Formula, Symmetry, Theory, Result
GeBiTe3, "C2/m, No. 12", GGA-PBEsol, cell volume (Z = 4) 599.5 Å³
ordered HgS0.2Te0.8, "I4/mmm, No. 139", AM05, volume of the conventional unit cell (20 atoms) 506.7 Å³; volume per atom 25.33 Å³
SnSi4C5, "Cm, No. 8", GGA-PBE, unit cell volume 230.0 Å³; number of formula units Z 2; volume per atom 11.50 Å³
Lu3NbN4, Cmmm, r²SCAN, volume of the conventional unit cell (16 atoms) 198.0 Å³; volume per atom 12.37 Å³